Q: What does HSE12s give for CoPd5Si3 [I-4m2]?
A: The cell volume is 260.4 Å³ and the number of formula units Z is 2.

Task: estimate the SevenNet-0 (machine-learned potential) result for cubic perovskite CsCaF3 [Pm-3m].
Answer: cell volume (5 atoms) 96.14 Å³

Task: estimate the r²SCAN+rVV10 result for CaMgSi2P4 [C2].
Answer: cell volume 332.3 Å³ and number of formula units Z 2

Q: What does DFT-PBE give for CaF2-type CoSi2?
A: The cell volume (Z = 4) is 155.0 Å³ and the volume per atom is 12.92 Å³.